Calculated properties

Sr5SnS6 [C2/m]
functional: r²SCAN and r²SCAN+rVV10
ω_LO,max: 288 1/cm

Ba3Mn2TiO9 [P63/mmc]
functional: r²SCAN+U and HSE06
ω_LO,max: 706 1/cm

Sr3SiO5 [P4/ncc]
functional: r2SCAN
ω_LO,max: 993 1/cm

CsTmCdTe3 [Cmcm]
functional: r²SCAN and r²SCAN+rVV10
ω_LO,max: 177 1/cm

Ba2SrCaS4 [P2/m]
functional: r²SCAN and r²SCAN+rVV10
ω_LO,max: 292 1/cm

Sm2(CN2)3 [C2/m]
functional: r2SCAN
ω_LO,max: 2249 1/cm

CaNiP2O7 [P-1]
functional: r²SCAN+U and HSE06
ω_LO,max: 1253 1/cm

LaYCu2O4 [P-3m1]
functional: r2SCAN
ω_LO,max: 712 1/cm

Ag2InAsS4 [P1]
functional: r2SCAN
ω_LO,max: 346 1/cm

FeNbTe3 [P21/m]
functional: PBEsol+U
ω_LO,max: 261 1/cm

Cd4Be3Si3O12Se [P-43n]
functional: r2SCAN
ω_LO,max: 1011 1/cm

Sc2S3 [P-1]
functional: r2SCAN
ω_LO,max: 406 1/cm

orthorhombic BaCu2Se2
functional: r2SCAN
ω_LO,max: 193 1/cm

Na5CoO2S [P4/mmm]
functional: r²SCAN and HSE06
ω_LO,max: 816 1/cm

PBr7 [Pnma]
functional: r²SCAN and r²SCAN+rVV10
ω_LO,max: 483 1/cm

AgCuAl2O4 [P-6m2]
functional: r2SCAN
ω_LO,max: 855 1/cm